1. FeGeSbO6 [#102]: r2SCAN+U and HSE06 strongest infrared line 451 cm-1, strongest infrared line's intensity 2722 km/mol, total infrared intensity 8135 km/mol, highest polar longitudinal frequency 784 cm-1
2. Au7P10I [#162]: DFT-r2SCAN nearest neighbours (P–P) 2.22 Å, nearest neighbours (Au–P) 2.32 Å, nearest neighbours (Au–I) 3.10 Å
3. amorphous Ge10Te75Se15: r2SCAN+rVV10 (remark: a learned potential made the glass) density 5.390 g/cm³, Young's modulus 17.7 GPa, mean coordination 2.34, mean bond length 2.703 Å, formation energy 0.0618 eV/atom
4. YPdZn [#62], non-spin-polarized: DFT-r2SCAN bulk modulus 97 GPa
5. monazite-type strontium selenate, O monovacancy, site multiplicity 4, Wyckoff letter e, coordinates 0.41 0.22 0.12: r2SCAN with HSE06 band edges (remark: further charges may be stable) zero phonon line (electron capture at charge +1) 4.40 eV, relaxation energy (electron capture at charge +1) 1.23 eV, mean phonon energy (electron capture at charge +1) 57 meV, lower bound on the Huang Rhys factor (electron capture at charge +1) 21.5, classical barrier to nonradiative capture (electron capture at charge +1) 2.04 eV, emission peak if radiative (electron capture at charge +1) 3.17 eV
6. laurionite-type barium hydroxide iodide: r2SCAN+rVV10 bulk modulus 25 GPa
7. CaLa2Pt4Ge3 [#115]: DFT-r2SCAN absorption of a small sphere in water (400 to 700 nm) 17 μm²/μm³, absorption of a small sphere in water (700 to 1350 nm) 8.6 μm²/μm³
8. Sr2Pt2GaSn3 [#8]: DFT-r2SCAN colour CIELAB (L*) 74, colour CIELAB (a*) 2, colour CIELAB (b*) 0.00, colour CIELAB (C*) 2
9. SrMnRhGe2 [#119], (1 0 0) surface plane, film thickness 6.2 Å: DFT-PBEsol mean distance to the nearest neighbour 2.568 Å, distance between the film's outermost nuclei 4.385 Å, shortest distance between two atoms 2.378 Å
10. Si2GeSn [P3m1], -3% biaxial strain in the (10-10) plane: rSCAN density of states within about 0.2 eV of the Fermi level 0.110 states/eV per atom
11. PtF6 (platinum hexafluoride) [#62]: r2SCAN+rVV10 site moments (Pt) 0.65 μB
12. Sr2Pt2Cd [Immm]: r2SCAN+rVV10 shear modulus 30 GPa, Young's modulus 79 GPa
13. D022 VPt3: revPBE+D3 spin moment of V 0.75 μB, spin moment of Pt 0.04 μB; vs experiment: VPt3 (phase not stated): ordered moment 1 μB (for V, 1.7 K, atomically ordered)
14. Ag2In2SiSe6 [#9], valence-band holes: r2SCAN + spin-orbit coupling (remark: The undoped crystal's own electrons and holes change the coefficient by 10 μV/K or more up to 10¹⁸ per cm³ at 900 K, and the second set's often at heavier doping and lower temperature too. Those values hang on the gap, and on giving electrons and holes the same relaxation time. r2SCAN usually makes a gap too narrow. HSE06 gives these bands a gap of 1.41 eV) Seebeck coefficient at 300 K (doping 1e+18 per cm³) 506 μV/K, Seebeck coefficient at 300 K (doping 1e+19 per cm³) 312 μV/K, Seebeck coefficient at 300 K (doping 1e+20 per cm³) 145 μV/K, Seebeck coefficient at 300 K (doping 1e+21 per cm³) 69 μV/K
15. Pd6Au2Ag [#12], (1 0 0) surface plane, film thickness 8.4 Å: DFT-r2SCAN mean distance to the nearest neighbour 2.741 Å, distance between the film's outermost nuclei 7.037 Å, shortest distance between two atoms 2.703 Å
16. Ba4ZrTaRu2O12 [#166]: DFT-PBEsol (remark: doubtful: the cell and its end members may not have kept one structure) energy of mixing from Ba4ZrRu3O12 and Ba4ZrTa3O12 in the R-3m structure -29.49 meV/atom
17. La4VOSe6 [#186]: DFT-r2SCAN electrons per atom (filled shells, O 2p) 4.7, band centre from the valence band top (filled shells, O 2p) -4.20 eV, electrons per atom (filled shells, Se 4p) 4.6, band centre from the valence band top (filled shells, Se 4p) -2.51 eV
18. Mg7Au2Ga [#156]: DFT-r2SCAN volume 21 Å³/atom
19. Ba2CaAl2P4 [#12], O replacing P, Wyckoff position 4i (0.47, 0, 0.25), at the chemical potential limit that most favours the defect: r2SCAN+rVV10 with HSE06 band edges formation energy with Fermi level in mid gap 0.62 eV
20. Ba15WP48 [#1]: r2SCAN+rVV10 formation energy -0.7 eV/atom
21. ScNbCN [#160]: DFT-r2SCAN density 6.00 g/cm³, energy above competing phases 137 meV/atom, cohesive energy 6.98 eV/atom, states at Fermi level 0.34 per eV per atom
22. orthorhombic TaB(111)/orthorhombic NbB(111) junction: r2SCAN+rVV10 work of separation 7.12 J/m², shortest distance across 1.89 Å, contact potential 0.190 eV
23. AlAsO3 [R-3]: r2SCAN+rVV10 energy above hull 1 meV/atom, cohesive energy 5.41 eV/atom, density 4.04 g/cm³
24. Tl3Mn2UTe6 [#12]: r2SCAN+rVV10 largest spin moment within a sphere 4.42 μB
25. YMg15 [#187]: DFT-r2SCAN width of hyperbolic range 0.00 eV, mean interband ε2 from 800 to 2500 nm 82
26. La4RuPt [#15]: DFT-r2SCAN elastic constant (C11) 66.5 GPa, elastic constant (C12) 25.2 GPa, elastic constant (C13) 34.5 GPa, elastic constant (C22) 29.4 GPa, elastic constant (C23) 10.4 GPa, elastic constant (C33) 60.9 GPa
27. Li4PdSnO6 [#5]: DFT-r2SCAN electron density of states mass 3.1 m_e, effective density of conduction states at 300 K 1.4e+20 per cm³, distance to the next conduction band 0.24 eV, hole mass 3.2 m_e, hole density of states mass 6.8 m_e, effective density of valence states at 300 K 4.5e+20 per cm³
28. W2MoS6 [#156]: r2SCAN+rVV10 energy above hull 8 meV/atom, cohesive energy 5.52 eV/atom, density 6.49 g/cm³, formation energy with spin-orbit coupling -0.916 eV/atom
29. Zr4Co3Ni [Pmm2]: DFT-r2SCAN log moment slope with log volume 4.16, hydrostatic bulk modulus 129 GPa
30. Tl(0001)/Y2SiO5(001) (X2 oxyorthosilicate structure) interface: r2SCAN+rVV10 with HSE06 band edges electron barrier 2.84 eV
31. Ta3B4 [#71], temperature: 600 K: DFT-r2SCAN (remark: metallic, and in good metals electrons carry most of the heat; by r2SCAN, their part is 76 W/(m K) at 300 K; the lattice part leaves out scattering by electrons, so may be too high) lattice thermal conductivity (a) 24 W/(m K), lattice thermal conductivity (b) 20 W/(m K), lattice thermal conductivity (c) 16 W/(m K)
32. Sr2Pd3O8 [R-3m], at 300 K: DFT-r2SCAN lattice thermal conductivity (a) 21 W/(m K), lattice thermal conductivity (b) 21 W/(m K), lattice thermal conductivity (c) 15 W/(m K)